Task: estimate the r²SCAN result for CoPd2 (space group I4/mmm, No. 139).
Answer: imaginary part of the interband dielectric function at 3 eV 11 and imaginary part of the interband dielectric function at 5 eV 4.9

Task: estimate the r2SCAN+rVV10 result for AgGaSiSe4 (space group I-4) (at 300 K).
Answer: Λ_median of heat-carrying phonons 55 nm, thermal-conductivity-weighted median phonon group velocity 1.8 km/s and median lifetime of heat-carrying phonons 27 ps

Q: What does r²SCAN give for Ce2OsN3 (space group Immm)?
A: The avg. Bader vol. (Ce) is 16.6 Å³, the avg. Bader vol. (Os) is 16.1 Å³ and the avg. Bader vol. (N) is 11.7 Å³.

Task: estimate the r²SCAN result for Li4CrWPo2O12 (space group P1, No. 1).
Answer: average volume per atom 11.6 A^3/atom

Task: estimate the r²SCAN result for interstitial Cl in EuMgPd (space group Pnma).
Answer: binding energy for single-Cl insertion 1.26 eV, ΔV on adding one Cl atom 30.5 Å³ and change in total magnetic moment of the cell on adding one Cl atom 0.36 μ_B

Task: estimate the r²SCAN result for AgBiS2 (space group R-3m, No. 166).
Answer: centre of gravity of the occupied S 3p states with respect to the top of the valence band -3.10 eV

Task: estimate the r²SCAN result for VMnIr6 (space group P4/mmm, No. 123).
Answer: 3d-projected electron count per V site in the occupied bands 3.8, occupied V 3d band centre relative to E_F -2.46 eV, 3d-projected electron count per Mn site in the occupied bands 5.6, occupied Mn 3d band centre relative to E_F -2.91 eV, 5d-projected electron count per Ir site in the occupied bands 7.9 and occupied Ir 5d band centre relative to E_F -3.57 eV

Q: What does r²SCAN give for Ca2SnF8 (space group C2/m, No. 12)?
A: The minimum optical phonon frequency ω_min at the Γ point (imaginary modes negative) is 109.2 cm⁻¹, the relative permittivity ε_r (electronic contribution, averaged over directions) is 2.166 and the long-wavelength index of refraction (isotropic average) is 1.472.

Task: estimate the r2SCAN+rVV10 result for K2MnCr2Se6 (space group C2/m, No. 12).
Answer: energy above the ground-state hull 0.0 meV/atom, cohesive energy of the solid 3.66 eV per atom and D_calc 4.39 g/cm^3

Task: estimate the r²SCAN result for MoRu5Si4 (space group P4/mmm, No. 123).
Answer: shortest Ru–Si distance 2.45 angstrom and shortest Mo–Ru distance 2.77 angstrom

Q: What does r²SCAN give for Sr6RhRu2O12 (space group C2/m, No. 12)?
A: The principal EFG component V_zz at the Rh site is -6.98 ×10²¹ V/m², the η of the EFG at Rh is 0.23, the principal EFG component V_zz at the Ru site is 8.16 ×10²¹ V/m², the η of the EFG at Ru is 0.34, the magnitude of the Ru quadrupole coupling constant is 90.8 MHz and the position of the highest-frequency peak in the ruthenium NQR spectrum is 26.6 MHz.

Task: estimate the PET-MAD-S 1.6 (machine-learned potential) result for In2AsAlSb4 (space group Pm, No. 6).
Answer: enthalpy of formation -0.06 eV per atom

Q: What does HSE06 give for BiAlO3 (space group R-3)?
A: The calculated lowest direct bandgap is 4.50 eV, the calculated band gap including spin-orbit coupling is 3.96 eV and the calculated minimum vertical band gap in the presence of SOC is 4.40 eV.

Q: What does r²SCAN give for Li8PtO6 (space group R-3, No. 148)?
A: The average on-site harmonic force constant for lithium is 92 N/m, the average on-site harmonic force constant for platinum is 630 N/m and the average on-site harmonic force constant for oxygen is 190 N/m.

Q: What does vdW-DF3-opt2 give for SnClBr3 (space group Cc, No. 9)?
A: The calculated band-gap energy is 1.48 eV.

Task: estimate the r²SCAN result for CdInAlGeP4 (space group I-4).
Answer: average volume per atom 22.7 A^3/atom

Task: estimate the r²SCAN result for Y2BiF11 (space group Ibam) (remark: has imaginary modes).
Answer: most imaginary phonon frequency -59 cm⁻¹, phonon cut-off frequency ν_max 627 cm⁻¹ and highest longitudinal-optic mode frequency at the Brillouin zone centre 624 cm⁻¹

Q: What does r²SCAN give for the (10-11) surface plane of ZrNb7 (space group R-3m, No. 166)?
A: The electron work function is 3.44 eV.

Task: estimate the r2SCAN+rVV10 result for Rb2Pm2NpS6 (space group C2/m, No. 12).
Answer: total mag. moment w/o 4f contribution 0.00 μB per formula unit

Task: estimate the r²SCAN result for ScHf4C3N2 (space group R-3m).
Answer: wavelength of the dip in R(λ) 630 nm and reflectivity at the dip wavelength 28 %

Task: estimate the r2SCAN+U+rVV10 result for MnGa2Br4Cl4 (space group C2/m, No. 12).
Answer: energy offset ΔE to the next same-spin valence band 0.06 eV

Task: estimate the r²SCAN result for Ta2Nb3C4F (space group Cm, No. 8) (no spin).
Answer: D_calc 10.03 g/cm^3, cohesive energy of the solid 7.53 eV per atom and N(E_F) 0.395 per eV per atom

Q: What does r2SCAN+rVV10 give for rhombohedral CaSnF6(11-20) covered by cubic BaNbO3(111), lattice match 2 (remark: this method failed a lab check: work of separation)?
A: The work of separation per unit area is 3.44 J m-2.

Q: What does PBEsol give for Mg2Pb3 (space group R-3m)?
A: The minimum optical phonon frequency ω_min at the Γ point (imaginary modes negative) is 15.90 cm⁻¹.

Task: estimate the r²SCAN result for GaNb2S4 (space group Imm2, No. 44).
Answer: shortest Nb–S distance 2.47 angstrom and shortest Ga–S distance 2.80 angstrom

Task: estimate the rSCAN result for AgLuTe2 (space group R-3m, No. 166) (remark: doubtful: it includes the strain energy of another functional's geometry).
Answer: enthalpy of formation -0.94 eV per atom

Q: What does HSE06 + SOC give for n-type conduction in PtSO4 (space group P42/m, No. 84) (remark: The electrons are so heavy that they may hop rather than move in bands, which the calculation assumes)?
A: The absolute Seebeck coefficient S(T = 300 K) at doping level N = 1e+18 cm⁻³ is -755 uV/K, the absolute Seebeck coefficient S(T = 300 K) at doping level N = 1e+19 cm⁻³ is -556 uV/K, the absolute Seebeck coefficient S(T = 300 K) at doping level N = 1e+20 cm⁻³ is -359 uV/K and the absolute Seebeck coefficient S(T = 300 K) at doping level N = 1e+21 cm⁻³ is -170 uV/K.

Task: estimate the HSE06 result for Cu2CdSiSe4 (space group Pmn21) (-1% uniaxial strain along [100]).
Answer: calculated min. direct gap 1.607 eV, strain energy per atom 0.497 meV/atom and σ (uniaxial, tension positive) -0.700 GPa

Task: estimate the r2SCAN shifted to the HSE06 gap result for Li4NpO5 (space group I4/m, No. 87).
Answer: direct optical absorption onset E_onset at 1 μm⁻¹ 4.99 eV, calculated absorption onset relative to the band gap 0.93 eV, direct optical absorption onset E_onset at 10 μm⁻¹ 5.15 eV, optical absorption coefficient for vertical transitions at a wavelength of 589 nm 0.00 per μm and ideal solar cell efficiency η (thickness L = 0.5 μm, direct absorption) 0.0 %

Q: What does r²SCAN give for LaIrPt (space group Imma)?
A: The bare plasma frequency ω_pl is 3.74 eV, the root-mean-square Fermi velocity is 4.07 ×10⁵ m/s, the figure of merit ρ_0λ is 15.0 ×10⁻¹⁶ Ω m², the minimum unscreened plasma frequency is 3.57 eV, the max. plasma freq. is 3.99 eV and the product of bulk resistivity and mean free path (ρ_0λ) along the optimal axis is 13.8 ×10⁻¹⁶ Ω m².

Task: estimate the HSE06 result for Pb2CdUO8 (space group Pmmm, No. 47).
Answer: calculated lowest direct bandgap 1.42 eV

Task: estimate the HSE06 result for the (10-10) surface plane of V5Cr (space group P63/mmc, No. 194) (4.3 Å film).
Answer: calculated band-gap energy 0.00 eV